Task: estimate the PET-OMat-S (machine-learned potential) result for CrMnNi$_6$ (space group P4/mmm).
Answer: cell volume V (Z = 1) 89.09 Å³

Task: estimate the DFT (r2SCAN) result for RbPdH$_2$ (space group Cmcm).
Answer: cell volume V 325.1 Å³ and number of formula units Z 4

Q: What does AM05 give for Sr2P2O7 (space group C2/m)?
A: The cell volume V (Z = 2) is 323.2 Å³.

Task: estimate the PET-OMAD-S (machine-learned potential) result for MgZn2S2Se (space group P3m1).
Answer: cell volume V 127.7 Å³, number of formula units Z 1 and volume per atom 21.29 Å³

Task: estimate the DFT (r2SCAN) result for Cr$_3$Ir$_7$ (space group P2$_1$/m).
Answer: cell volume V (Z = 2) 273.2 Å³

Task: estimate the PET-OMat-S (machine-learned potential) result for Pb$_2$Zn$_2$S$_3$Se (space group P3m1).
Answer: cell volume V 223.0 Å³ and number of formula units Z 1

Task: estimate the r2SCAN+U result for spinel-type Fe$_2$AlO$_4$.
Answer: cell volume V (56 atoms) 570.6 Å³

Q: What does HSE06+D3(BJ) give for As$_3$SeS$_2$Cl$_3$ (space group R3)?
A: The cell volume V (hexagonal axes) is 595.5 Å³ and the number of formula units Z is 3.

Q: What does DFT (LDA) give for PbSnS$_2$ (space group R-3m)?
A: The cell volume V (hexagonal axes, 12 atoms) is 293.6 Å³.

Task: estimate the MACE-MPA-0 (machine-learned potential) result for LaYSc$_2$O$_6$ (space group P4/mmm).
Answer: cell volume V (Z = 1) 132.4 Å³

Q: What does MACE-MPA-0 (machine-learned potential) give for β-Sn$_3$N$_4$ (space group P6$_3$/m)?
A: The cell volume V is 239.0 Å³ and the number of formula units Z is 2.

Q: What does DFT (r2SCAN) give for In3GaAl2P6 (space group P3m1)?
A: The cell volume V is 276.4 Å³ and the number of formula units Z is 1.

Q: What does DFT (LDA) give for ZrI3 (space group Pmmn)?
A: The cell volume V is 555.0 Å³, the number of formula units Z is 4 and the volume per atom is 34.69 Å³.

Q: What does DFT (PBE) give for CoNi$_4$Si$_{10}$ (space group Immm)?
A: The cell volume V (Z = 2) is 397.1 Å³.

Task: estimate the DFT (r2SCAN) result for NaLi(N3)2 (space group C2/m).
Answer: cell volume V 196.0 Å³, number of formula units Z 2 and volume per atom 12.25 Å³

Task: estimate the PET-MAD-S 1.6 (machine-learned potential) result for YInN$_2$ (space group R-3m).
Answer: cell volume V (hexagonal axes) 161.9 Å³ and number of formula units Z 3

Q: What does vdW-DF3-opt2 give for dhcp La (space group P6$_3$/mmc)?
A: The cell volume V is 139.3 Å³ and the number of atoms in the cell is 4.

Task: estimate the r2SCAN+D4 result for orthorhombic FeSe$_2$.
Answer: cell volume V (6 atoms) 97.62 Å³ and volume per atom 16.27 Å³

Task: estimate the DFT (PBE) result for Li3SbS4 (space group P-43m).
Answer: cell volume V 235.0 Å³ and number of atoms in the cell 8

Q: What does DFT (r2SCAN) give for ScGaO3 (space group P63/mmc)?
A: The cell volume V is 116.5 Å³, the number of atoms in the cell is 10 and the volume per atom is 11.65 Å³.

Q: What does GFN1-xTB (tight binding) give for NbSi$_4$C$_2$Ge$_3$ (space group Imm2)?
A: The cell volume V is 349.6 Å³ and the number of formula units Z is 2.

Task: estimate the DFT (r2SCAN) result for Zr3CuGa3 (space group Cmcm).
Answer: cell volume V 504.0 Å³, number of formula units Z 4 and volume per atom 18.00 Å³

Q: What does MACE-MPA-0 (machine-learned potential) give for UCu$_2$Si$_2$ (space group I4/mmm)?
A: The cell volume V is 157.7 Å³ and the number of atoms in the cell is 10.

Q: What does DFT (r2SCAN) give for Ru$_3$Rh$_5$ (space group Pmm2)?
A: The cell volume V is 109.1 Å³ and the number of atoms in the cell is 8.

Task: estimate the EAM (force field) result for L10 FePd.
Answer: cell volume V 26.73 Å³ and number of formula units Z 1

Task: estimate the SG4 result for Mo$_3$As (space group Pm-3n).
Answer: cell volume V 118.4 Å³ and number of atoms in the cell 8

Task: estimate the DFT (r2SCAN) result for BaV$_3$O$_8$ (space group C2/m).
Answer: cell volume V (24 atoms) 363.2 Å³

Q: What does PBEsol+D3(BJ) give for Li$_2$CdSiS$_4$ (space group I-4)?
A: The cell volume V is 316.7 Å³ and the number of atoms in the cell is 16.

Q: What does r2SCANh give for BaGa2As2 (space group P2/m)?
A: The cell volume V is 517.6 Å³ and the number of formula units Z is 4.

Q: What does r2SCAN+rVV10 give for CuInSnSe$_4$ (space group I-4)?
A: The cell volume V (14 atoms) is 364.8 Å³.

Task: estimate the MACE-MPA-0 (machine-learned potential) result for CaGaF$_5$ (space group Immm).
Answer: cell volume V 209.9 Å³, number of formula units Z 2 and volume per atom 14.99 Å³

Q: What does GAM give for Cs$_2$Li$_4$UO$_6$ (space group P-3m1)?
A: The cell volume V is 204.3 Å³, the number of formula units Z is 1 and the volume per atom is 15.71 Å³.